First-principles data

Hg8S7Se [P3m1]; SevenNet-l3i5 (machine-learned potential); cell volume V (16 atoms): 440.7 Å³
CaLaTi4Ir6 [I4/mmm]; SCAN+rVV10; unit cell volume (Z = 2): 392.5 Å³
TiMo3N2 [Imm2]; DFT (r2SCAN); volume of the unit cell (Z = 2): 143.1 Å³
Y2Ru3Ge5 [P4/mnc]; DFT (r2SCAN); cell volume V (Z = 4): 690.8 Å³
Zr3BiN [Cmcm]; DFT (r2SCAN); cell volume V (20 atoms): 379.6 Å³
Ti2NbCd3 [Amm2]; DFT (r2SCAN); conventional cell volume: 230.8 Å³; number of formula units Z: 2
Cs3KH4 [Cmmm]; DFT (r2SCAN); unit-cell volume (16 atoms): 480.6 Å³
Li4Bi2Te [I4/mmm]; optB86b-vdW; conventional cell volume: 333.3 Å³; number of formula units Z: 2